{"formula": "ordered Ga0.75Al0.25P", "sg": "P-43m", "case": "Mo substituting for Al (MoAl)", "xc": "the study of a defect in HSE06 (with r2SCAN's lattice and size correction)", "donor level below the CBM (HSE06) [eV]": 1.22, "acceptor transition level of the defect above the valence band maximum (HSE06) [eV]": 1.62, "HSE06 ionization energy of the deepest defect level, measured from the nearer band edge [eV]": 1.08}
{"formula": "2H-molybdenum disulphide", "sg": "P6_3/mmc", "case": "F interstitial (F(i))", "xc": "the study of a defect in HSE06 (with r2SCAN+rVV10's lattice and size correction)", "donor level below the CBM (HSE06) [eV]": 1.17, "acceptor transition level of the defect above the valence band maximum (HSE06) [eV]": 0.28, "HSE06 ionization energy of the deepest defect level, measured from the nearer band edge [eV]": 0.28}
{"formula": "Bi12SnO20", "sg": "I23", "case": "Fe substituting for Sn (FeSn)", "xc": "the study of a defect in HSE06 (with r2SCAN's lattice and size correction)", "donor level below the CBM (HSE06) [eV]": 2.78, "acceptor transition level of the defect above the valence band maximum (HSE06) [eV]": 0.84, "HSE06 ionization energy of the deepest defect level, measured from the nearer band edge [eV]": 0.84}